First-principles data

Q: What does PET-OMat-S+D3(BJ) (machine-learned potential) give for InGaSeTe (space group P-6m2, no. 187)?
A: The volume of the unit cell is 237.7 Å³ and the number of formula units Z is 2.

Q: What does PBE give for chalcopyrite CuGaS2 (space group I-42d, no. 122)?
A: The volume of the unit cell (16 atoms) is 311.2 Å³ and the volume per atom is 19.45 Å³.

Q: What does PBE give for BAlAsSb (space group Pm)?
A: The volume of the unit cell is 170.2 Å³ and the number of atoms in the cell is 8.

Q: What does r2SCAN give for Hf2ZnSb3 (space group P-4m2, no. 115)?
A: The volume of the unit cell (6 atoms) is 132.6 Å³ and the volume per atom is 22.10 Å³.